Simulation summary

U4Os7Si6 (Im-3m); DFT (PBEsol); f-electron excitation energy to the unoccupied bands in the Hubbard-I approximation 2.6 eV